Simulation summary

We ran r2SCAN meta-GGA on the bismuth cobalt manganese oxide Bi$_{4}$Co$_{3}$MnO$_{12}$ (#1) and found that its calculated energy band gap is 0.00 eV.